Computed values

Q: What does r2SCAN+SOC give for hole carriers in monoclinic SnBS3 (space group P21/c)?
A: The absolute Seebeck coefficient S(T = 600 K) at doping level N = 1e+18 cm⁻³ is 745 μV K⁻¹, the absolute Seebeck coefficient S(T = 600 K) at doping level N = 1e+19 cm⁻³ is 547 μV K⁻¹, the absolute Seebeck coefficient S(T = 600 K) at doping level N = 1e+20 cm⁻³ is 349 μV K⁻¹ and the absolute Seebeck coefficient S(T = 600 K) at doping level N = 1e+21 cm⁻³ is 156 μV K⁻¹.

Task: estimate the HSE06+SOC result for electrons in TiSi2O6 (space group C2/c) (remark: The electrons are so heavy that they may hop rather than move in bands, which the calculation assumes).
Answer: absolute Seebeck coefficient S(T = 600 K) at doping level N = 1e+18 cm⁻³ -826 μV K⁻¹, absolute Seebeck coefficient S(T = 600 K) at doping level N = 1e+19 cm⁻³ -628 μV K⁻¹, absolute Seebeck coefficient S(T = 600 K) at doping level N = 1e+20 cm⁻³ -429 μV K⁻¹ and absolute Seebeck coefficient S(T = 600 K) at doping level N = 1e+21 cm⁻³ -230 μV K⁻¹

Q: What does HSE06+SOC give for conduction electrons in tetragonal AgMg2AlTe4 (space group I-42m)?
A: The absolute Seebeck coefficient S(T = 600 K) at doping level N = 1e+18 cm⁻³ is -362 μV K⁻¹, the absolute Seebeck coefficient S(T = 600 K) at doping level N = 1e+19 cm⁻³ is -179 μV K⁻¹ and the absolute Seebeck coefficient S(T = 600 K) at doping level N = 1e+20 cm⁻³ is -95 μV K⁻¹.

Task: estimate the HSE06+SOC result for hole carriers in orthorhombic SrSnS3 (space group Pnma).
Answer: absolute Seebeck coefficient S(T = 600 K) at doping level N = 1e+18 cm⁻³ 677 μV K⁻¹, absolute Seebeck coefficient S(T = 600 K) at doping level N = 1e+19 cm⁻³ 479 μV K⁻¹, absolute Seebeck coefficient S(T = 600 K) at doping level N = 1e+20 cm⁻³ 281 μV K⁻¹ and absolute Seebeck coefficient S(T = 600 K) at doping level N = 1e+21 cm⁻³ 94 μV K⁻¹

Q: What does r2SCAN+SOC give for holes in In2Ga3As3S3 (space group Pmm2)?
A: The absolute Seebeck coefficient S(T = 600 K) at doping level N = 1e+18 cm⁻³ is 661 μV K⁻¹, the absolute Seebeck coefficient S(T = 600 K) at doping level N = 1e+19 cm⁻³ is 463 μV K⁻¹, the absolute Seebeck coefficient S(T = 600 K) at doping level N = 1e+20 cm⁻³ is 269 μV K⁻¹ and the absolute Seebeck coefficient S(T = 600 K) at doping level N = 1e+21 cm⁻³ is 88 μV K⁻¹.

Q: What does r2SCAN+SOC give for holes in Sr2Sc2O5 (space group P4/mmm)?
A: The absolute Seebeck coefficient S(T = 600 K) at doping level N = 1e+18 cm⁻³ is 657 μV K⁻¹, the absolute Seebeck coefficient S(T = 600 K) at doping level N = 1e+19 cm⁻³ is 459 μV K⁻¹, the absolute Seebeck coefficient S(T = 600 K) at doping level N = 1e+20 cm⁻³ is 263 μV K⁻¹ and the absolute Seebeck coefficient S(T = 600 K) at doping level N = 1e+21 cm⁻³ is 104 μV K⁻¹.

Q: What does HSE06+SOC give for conduction electrons in orthorhombic LaGaO3 (space group Imma)?
A: The absolute Seebeck coefficient S(T = 600 K) at doping level N = 1e+18 cm⁻³ is -470 μV K⁻¹, the absolute Seebeck coefficient S(T = 600 K) at doping level N = 1e+19 cm⁻³ is -275 μV K⁻¹ and the absolute Seebeck coefficient S(T = 600 K) at doping level N = 1e+20 cm⁻³ is -108 μV K⁻¹.

Task: estimate the r2SCAN+SOC result for conduction electrons in orthorhombic Ca3InP3 (space group Pnma).
Answer: absolute Seebeck coefficient S(T = 600 K) at doping level N = 1e+18 cm⁻³ -520 μV K⁻¹, absolute Seebeck coefficient S(T = 600 K) at doping level N = 1e+19 cm⁻³ -324 μV K⁻¹, absolute Seebeck coefficient S(T = 600 K) at doping level N = 1e+20 cm⁻³ -147 μV K⁻¹ and absolute Seebeck coefficient S(T = 600 K) at doping level N = 1e+21 cm⁻³ -36 μV K⁻¹

Task: estimate the r2SCAN+SOC result for electrons in Na2CS3 (space group C2/c).
Answer: absolute Seebeck coefficient S(T = 600 K) at doping level N = 1e+18 cm⁻³ -645 μV K⁻¹, absolute Seebeck coefficient S(T = 600 K) at doping level N = 1e+19 cm⁻³ -447 μV K⁻¹, absolute Seebeck coefficient S(T = 600 K) at doping level N = 1e+20 cm⁻³ -252 μV K⁻¹ and absolute Seebeck coefficient S(T = 600 K) at doping level N = 1e+21 cm⁻³ -86 μV K⁻¹

Task: estimate the HSE06+SOC result for conduction electrons in tetragonal Cs2PdI2Cl4 (space group I4/mmm).
Answer: absolute Seebeck coefficient S(T = 600 K) at doping level N = 1e+18 cm⁻³ -592 μV K⁻¹, absolute Seebeck coefficient S(T = 600 K) at doping level N = 1e+19 cm⁻³ -396 μV K⁻¹, absolute Seebeck coefficient S(T = 600 K) at doping level N = 1e+20 cm⁻³ -212 μV K⁻¹ and absolute Seebeck coefficient S(T = 600 K) at doping level N = 1e+21 cm⁻³ -57 μV K⁻¹

Q: What does HSE06+SOC give for conduction electrons in β-SrCN2 (space group R-3m)?
A: The absolute Seebeck coefficient S(T = 600 K) at doping level N = 1e+18 cm⁻³ is -515 μV K⁻¹, the absolute Seebeck coefficient S(T = 600 K) at doping level N = 1e+19 cm⁻³ is -318 μV K⁻¹ and the absolute Seebeck coefficient S(T = 600 K) at doping level N = 1e+20 cm⁻³ is -140 μV K⁻¹.

Q: What does r2SCAN+SOC give for hole carriers in orthorhombic Ca5Al2P6 (space group Pbam) (remark: The undoped crystal's own electrons and holes change the coefficient by 10 μV/K or more up to 10¹⁹ per cm³ at 900 K, and the second set's often at heavier doping and lower temperature too. Those values hang on the gap, and on giving electrons and holes the same relaxation time. r2SCAN usually makes a gap too narrow. HSE06 gives these bands a gap of 1.19 eV)?
A: The absolute Seebeck coefficient S(T = 600 K) at doping level N = 1e+18 cm⁻³ is 629 μV K⁻¹, the absolute Seebeck coefficient S(T = 600 K) at doping level N = 1e+19 cm⁻³ is 437 μV K⁻¹, the absolute Seebeck coefficient S(T = 600 K) at doping level N = 1e+20 cm⁻³ is 238 μV K⁻¹ and the absolute Seebeck coefficient S(T = 600 K) at doping level N = 1e+21 cm⁻³ is 34 μV K⁻¹.